Simulation summary

With r2SCAN+SOC, we obtain for GaAl3Pd2Sc3 (P-6) a mean atomic volume of 17.7 Å³/atom. Calculations on CuMn2Sb3 (P-4m2) with r²SCAN yield a mean atomic volume of 19.3 Å³/atom.